Calculated properties

r²SCAN run on non-crystalline GeO2, Sb(Ge), mean over sites, Fermi level at the valence band's top, against rhombohedral Sb and Ge (remark: the same calculation in HSE06 failed its lab check; a learned potential made the glass) finished: ΔEf (charge state +1) = 0.03 eV, ΔEf (charge state 0) = 2.32 eV, ΔEf (charge state -1) = 4.59 eV